Calculated properties

* TiEuSbO6 in P312: DFT (r2SCAN) E_form -2.64 eV per atom